When Cu2FeAlO5 (space group Pna21) is calculated with r²SCAN+U, the maximum on-site magnetic moment is 3.91 Bohr magnetons, the spontaneous magnetization is 0.40 T and the E(lowest non-FM order) − E(FM) is -43 meV per magnetic atom. When Ni6Pt5 (space group P1) is calculated with DFT (r2SCAN), the maximum on-site magnetic moment is 0.99 Bohr magnetons, the spontaneous magnetization is 0.57 T, the absolute spin polarisation at the Fermi level is 57 % and the E(lowest non-FM order) − E(FM) is 50 meV per magnetic atom. When MnTi3Se6 (space group R-3) is calculated with DFT (r2SCAN), the maximum on-site magnetic moment is 4.19 Bohr magnetons, the spontaneous magnetization is 0.17 T and the E(lowest non-FM order) − E(FM) is 36 meV per magnetic atom. When Ag2Zn2O5 (space group C2) is calculated with DFT (r2SCAN), the maximum on-site magnetic moment is 0.57 Bohr magnetons, the spontaneous magnetization is 0.00 T and the absolute spin polarisation at the Fermi level is 0.00 %. When Cu3ZnO4 (space group P-43n) is calculated with r²SCAN+rVV10, the maximum on-site magnetic moment is 0.57 Bohr magnetons, the spontaneous magnetization is 0.00 T and the E(lowest non-FM order) − E(FM) is -31 meV per magnetic atom. When PtVO4 (space group Cmmm) is calculated with DFT (r2SCAN), the maximum on-site magnetic moment is 0.80 Bohr magnetons, the spontaneous magnetization is 0.00 T and the E(lowest non-FM order) − E(FM) is -19 meV per magnetic atom. When BiRuO4 (space group C2/c) is calculated with DFT (r2SCAN), the maximum on-site magnetic moment is 1.35 Bohr magnetons, the spontaneous magnetization is 0.00 T and the E(lowest non-FM order) − E(FM) is -177 meV per magnetic atom. When W3Co2C (space group P4132) is calculated with DFT (r2SCAN), the maximum on-site magnetic moment is 1.68 Bohr magnetons, the spontaneous magnetization is 0.50 T, the absolute spin polarisation at the Fermi level is 40 % and the E(lowest non-FM order) − E(FM) is 14 meV per magnetic atom. When GdYC4 (space group Cmmm) is calculated with DFT (r2SCAN), the maximum on-site magnetic moment is 6.88 Bohr magnetons, the spontaneous magnetization is 0.00 T, the absolute spin polarisation at the Fermi level is 0.00 % and the E(lowest non-FM order) − E(FM) is -17 meV per magnetic atom. We ran r²SCAN+U on NiV2O5 (space group Cc) and found that its maximum on-site magnetic moment is 1.64 Bohr magnetons, its spontaneous magnetization is 0.00 T and its E(lowest non-FM order) − E(FM) is -9 meV per magnetic atom. When Ti3V2Si3 (space group P63/mcm) is calculated with DFT (r2SCAN), the maximum on-site magnetic moment is 0.73 Bohr magnetons, the spontaneous magnetization is 0.00 T, the absolute spin polarisation at the Fermi level is 0.00 % and the E(lowest non-FM order) − E(FM) is -16 meV per magnetic atom. We ran hybrid DFT (HSE06) on LiCr3O(PO4)3 (space group P21/m) and found that its maximum on-site magnetic moment is 2.46 Bohr magnetons, its spontaneous magnetization is 0.40 T and its E(lowest non-FM order) − E(FM) is 0.0 meV per magnetic atom.